Cu15Te8 (P3m1) by PBEsol => formation enthalpy 0.0 eV/atom
MgPt3B (C2) by r2SCAN => nearest-neighbour bond length d(Pt–B) 2.06 Å, nearest-neighbour bond length d(Mg–B) 2.62 Å, nearest-neighbour bond length d(Mg–Pt) 2.67 Å
CsRb2Bi2Cl9 (P-3m1) by r2SCAN shifted to the HSE06 gap+SOC => refractive index at 589 nm (E ⊥ c) 2.05, index of refraction for c-polarized light (589 nm) 2.07
BiSiTe3 (R-3) by r2SCAN+rVV10 => C15 6.0 GPa
tetragonal CoBe₂ (I4/mmm) by r2SCAN => root-mean-square Fermi speed ⟨v_F²⟩^(1/2) 5.83 10⁵ m/s
tetragonal SrTiO₃, Coᵢ diffusion, +2 charge state, unpaired electrons: 1 by CCSD(T) embedded in RPA+ (remark: The search reached its limit of time before it had tried every likely hop, so a lower path is likelier than usual; If the spin changes on the way, to 3 unpaired electrons, the barrier in r2SCAN could be as low as 1.56 eV; If the spin changes on the way, to 3 unpaired electrons, the barrier in HSE06 could be as low as 1.48 eV; this method missed its lab check) => 3D migration barrier 2.00 eV
hexagonal Sc₃SiN₂ (P6₃/mmc) by r2SCAN, with independent particles => Im(ñ) of the film at 365 nm 1.74, film RI at 365 nm 2.09
orthorhombic CuSbSe (Pnma) by r2SCAN => optical absorption per unit volume of a small spherical particle in water between 400 and 700 nm 11 μm²/μm³, optical absorption per unit volume of a small spherical particle in water between 700 and 1350 nm 3.4 μm²/μm³
MgSc2TaN4 (P2/m), neutral Sc vacancy (site 2 of 2), 32-atom cell by r2SCAN => electronic DOS in a window of about ±0.4 eV centered on the Fermi energy 0.053 states/eV per atom
tetragonal AgZnVO₄ (I4̄) by r2SCAN (remark: signs depend on the cell's orientation) => Pockels coefficient r13 2.98 pm/V, Pockels coefficient r41 2.78 pm/V, Pockels coefficient r63 2.23 pm/V, Pockels coefficient r51 0.64 pm/V
tetragonal Mn₂FePd₅ (I4/mmm) by r2SCAN => net spin moment 0.6 Bohr magnetons per atom
rhombohedral IrNb₃(PO₄)₆ (R3) by r2SCAN => E_hull 0.0 meV/atom, atomisation energy per atom 5.81 eV/atom, density ρ 3.64 g/cm³, spin-orbit-corrected formation energy per atom -2.431 eV/atom